[r2SCAN] YCu2Zn3 [P6/mmm]: L* (CIELAB colour) = 80, a* coordinate in CIELAB color space = 5, CIELAB yellow-blue coordinate b* = 24, chroma (C*_ab) = 24
[r2SCAN] strontium rhodium iridium germanide (Sr₂Rh₃IrGe₄) [P-4m2, no. 115]: imaginary part of the interband dielectric function at 0.5 eV = 17, imaginary part of the interband dielectric function at 0.75 eV = 21, imaginary part of the interband dielectric function at 1 eV = 20, imaginary part of the interband dielectric function at 1.25 eV = 19, imaginary part of the interband dielectric function at 1.5 eV = 16, imaginary part of the interband dielectric function at 2 eV = 14